Within r2SCAN with HSE06 band edges, Li on Sr's site in Sr6SnO8 (Fm-3m) (remark: further charges may be stable) is found to have an emission FWHM at room temperature for electron capture in charge state 0 of 0.63 eV. Within r2SCAN with HSE06 band edges, a rhodium interstitial (Rhᵢ) in RhF₃ (R-3c, rhombohedral) is found to have a luminescence band width at room temperature for capture of a hole by the defect with charge 0 of 0.34 eV. Within r2SCAN with HSE06 band edges, antisite tin on the zinc sublattice (Sn_Zn) in Ag₂ZnSnS₄ (I-4, tetragonal) (remark: further charges may be stable) is found to have a luminescence band width at room temperature for capture of a hole by the defect with charge +1 of 0.39 eV. Within r2SCAN with HSE06 band edges, N on O's site in Sr2Sc2(B2O5)(BO3)2 (P-1) (site 1a at 0 0 0) (remark: further charges may be stable) is found to have an emission FWHM at room temperature for electron capture in charge state 0 of 0.86 eV. Mg on Er's site in NaErS2 (R-3m) was studied in r2SCAN with HSE06 band edges, where its emission FWHM at room temperature for electron capture in charge state 0 equals 0.47 eV. Within r2SCAN+rVV10 with HSE06 band edges, a sulfur interstitial (Sᵢ) in In₂Se₂S (I4₁md, tetragonal) is found to have a luminescence band width at room temperature for capture of a hole by the defect with charge -2 of 0.44 eV. Within r2SCAN+rVV10 with HSE06 band edges, an arsenic vacancy (V_As) in ordered InAs₀.₅P₀.₅ (P-4m2, tetragonal) (remark: further charges may be stable) is found to have a luminescence band width at room temperature for capture of a hole by the defect with charge -1 of 0.25 eV. Within r2SCAN with HSE06 band edges, a hydrogen interstitial defect (Hᵢ) in cubic Zn₂Ti₃O₈ (remark: further charges may be stable) is found to have a luminescence band width at room temperature for capture of a hole by the defect with charge 0 of 0.60 eV. Within r2SCAN with HSE06 band edges, nitrogen-site silicon (Si_N) in Ca₃VN₃ (Cmcm, orthorhombic) (site 8g at 0.19 0.62 0.25) is found to have a luminescence band width at room temperature for capture of a hole by the defect with charge -1 of 0.33 eV. A substitutional selenium atom (Se_C) in C (Fd-3m, cubic) was studied in HSE, where its luminescence band width at room temperature for capture of a hole by the defect with charge +1 equals 0.61 eV. Within r2SCAN with HSE06 band edges, oxygen-site nitrogen (N_O) in CaBi₂O₄ (C2/c, monoclinic) (site 8f at 0.22 0.18 0.16) is found to have an emission FWHM at room temperature for electron capture in charge state 0 of 0.54 eV. Within r2SCAN with HSE06 band edges, a sulfur vacancy (V_S) in ZnP₂S₆ (C2/c, monoclinic) (site 8f at 0.13 0.29 0.1) (remark: further charges may be stable) is found to have an emission FWHM at room temperature for electron capture in charge state +2 of 0.50 eV. Silicon-site phosphorus (P_Si) in stannite Cu₂ZnSiS₄ was studied in r2SCAN with HSE06 band edges, where its luminescence band width at room temperature for capture of a hole by the defect with charge 0 equals 0.39 eV. Within r2SCAN with HSE06 band edges, an oxygen vacancy (V_O) in KAgO (I4/mmm, tetragonal) (remark: further charges may be stable) is found to have an emission FWHM at room temperature for electron capture in charge state +1 of 0.33 eV. A calcium vacancy (V_Ca) in ordered Sr₀.₅Ca₀.₅Te₀.₅Se₀.₅ (R3m, rhombohedral) was studied in r2SCAN+rVV10 with HSE06 band edges, where its emission FWHM at room temperature for electron capture in charge state -1 equals 0.33 eV. Within HSE, an oxygen interstitial (Oᵢ) in β-Ga₂O₃ (remark: further charges may be stable) is found to have an emission FWHM at room temperature for electron capture in charge state +1 of 0.91 eV. Titanium-site niobium (Nb_Ti) in Ga₄TiO₈ (C2/m, monoclinic) was studied in r2SCAN with HSE06 band edges (remark: further charges may be stable), where its luminescence band width at room temperature for capture of a hole by the defect with charge 0 equals 0.64 eV. Within r2SCAN with HSE06 band edges, Li on Mg's site in Ba3MgTa2O9 (P-3m1) is found to have an emission FWHM at room temperature for electron capture in charge state 0 of 0.70 eV. A phosphorus vacancy (V_P) in o-SiP₂ (Pbam, orthorhombic) (site 4g at 0.17 0.3 0) was studied in r2SCAN+rVV10 with HSE06 band edges (remark: further charges may be stable), where its luminescence band width at room temperature for capture of a hole by the defect with charge -1 equals 0.27 eV. Oxygen-site nitrogen (N_O) in pyrite-type MgO₂ was studied in r2SCAN with HSE06 band edges, where its emission FWHM at room temperature for electron capture in charge state 0 equals 0.97 eV. Within r2SCAN with HSE06 band edges, S on P's site in HgPbP14 (Pnma) (site 8d at 0.14 0.05 0.14) (remark: further charges may be stable) is found to have a luminescence band width at room temperature for capture of a hole by the defect with charge -1 of 0.37 eV. Within DD-RSH-CAM, oxygen-site fluorine (F_O) in R-Nb₂O₅ (C2/m, monoclinic) (site 4i at 0.15 0 0.51) (remark: further charges may be stable) is found to have a luminescence band width at room temperature for capture of a hole by the defect with charge 0 of 0.72 eV. Within r2SCAN with HSE06 band edges, F on O's site in La4Zr3O12 (P1) (site 1a at 0.66 0.49 0.18) is found to have a luminescence band width at room temperature for capture of a hole by the defect with charge 0 of 0.59 eV. Within r2SCAN with HSE06 band edges, oxygen-site nitrogen (N_O) in tetragonal double perovskite Sr₂GaSbO₆ (site 4e at 0 0 0.25) is found to have a luminescence band width at room temperature for capture of a hole by the defect with charge -1 of 0.61 eV.